Computed values

Calculations on AgScV2O7 (C2) (at 300 K) with r2SCAN meta-GGA yield a frequency below which heat is carried (50%) of 90 cm-1 and a frequency below which heat is carried (90%) of 335 cm-1. Calculations on trigonal Ga$_2$SiGeO$_6$ (P31m) with mBJ yield a hole mass (harmonic mean over directions) of 1.236 m_e. With r2SCAN meta-GGA, we obtain for rhombohedral AuRb$_2$I (R-3m) a lowest optical phonon at the zone centre (negative if imaginary) of 43.05 cm⁻¹, a mean electronic relative permittivity of 3.083, a long-wavelength refractive index (mean over directions) of 1.756 and a birefringence (extraordinary less ordinary index) of -0.006. Calculations on hexagonal AuLaO$_2$ (P6$_3$/mmc) with r2SCAN meta-GGA yield a field gradient Vzz (La) of 27.2 ×10²¹ V/m², a field gradient's asymmetry (La) of 0.00, a quadrupole coupling size (La) of 136 MHz, a highest NQR line (La) of 29.1 MHz, a field gradient Vzz (O) of 9.44 ×10²¹ V/m² and a field gradient's asymmetry (O) of 0.00.